Formula; Space group; Method; Result
Cu24Ge7Sb; Imm2; r²SCAN; "cell volume 809.0 Å³; number of atoms in the cell 64"
BaO6PbZr2; P4/mmm; PET-OMat-S+D3(BJ) (machine-learned potential); "unit cell volume 146.8 Å³; number of atoms in the cell 10"
copper germanium sulfide; Imm2; PET-MAD-S 1.6 (machine-learned potential); "unit-cell volume 219.9 Å³; number of formula units Z 2"
BaCaHf2O6; Amm2; MACE-MPA-0 (machine-learned potential); "unit cell volume 288.8 Å³; number of atoms in the cell 20; volume per atom 14.44 Å³"